Simulation summary

According to r2SCAN+rVV10 and r2SCAN, chalcopyrite CdSnP2 has a largest shear thickness coupling k2 of 0.3 %, a largest clamped film e31f of 0.13 C/m² and a largest harvesting figure of 0.1 GPa. At the r2SCAN meta-GGA level, ordered Zr0.5Ti0.5O2 (space group P2_12_12) shows a largest shear thickness coupling k2 of 0.2 %, a largest clamped film e31f of 0.65 C/m² and a largest harvesting figure of 1.8 GPa.